Sc2CuC2 in C2/m, monoclinic; PET-OMat-S (machine-learned potential); cell volume (Z = 4) 270.6 Å³
FeAu in Pm-3m, cubic; GAM (remark: not the ground state); cell volume (Z = 1) 32.15 Å³; volume per atom 16.08 Å³